MACE-MPA-0 (machine-learned potential) gives RbKAuAs (P21/m) a cell volume V of 258.8 Å³ and a number of formula units Z of 2.